{"formula": "HfNi5", "sg": "#65", "xc": "MACE-MPA-0 (machine-learned potential)", "cell volume [Å³]": 147.5, "number of atoms in the cell": 12}
{"formula": "Zn2Al", "sg": "Cmcm", "xc": "SevenNet-l3i5 (machine-learned potential)", "remark": "doubtful: it relaxed to a cell whose proportions differ from the given one's by over 8%", "cell volume [Å³]": 191.3, "number of formula units Z": 4}
{"formula": "RbNa2Au3BiSb", "sg": "R3m", "xc": "DFT (PBEsol)", "volume of the unit cell (hexagonal axes, 24 atoms) [Å³]": 639.7}
{"formula": "Ba4CuZn2Si20", "sg": "#40", "xc": "DFT (r2SCAN)", "cell volume V (108 atoms) [Å³]": 2246, "volume per atom [Å³]": 20.80}
{"formula": "SiGe", "sg": "#25", "xc": "Tersoff (force field)", "unit cell volume [Å³]": 255.3, "number of formula units Z": 6, "volume per atom [Å³]": 21.27}
{"formula": "Pb3STeSe", "sg": "#12", "xc": "DFT (r2SCAN)", "unit-cell volume (24 atoms) [Å³]": 725.2, "volume per atom [Å³]": 30.22}
{"formula": "Mn2SiTe4", "sg": "#115", "xc": "r2SCAN+rVV10", "volume of the conventional unit cell [Å³]": 207.2, "number of formula units Z": 1, "volume per atom [Å³]": 29.60}
{"formula": "VOCl", "sg": "#59", "xc": "r2SCAN+rVV10", "cell volume (Z = 2) [Å³]": 97.97}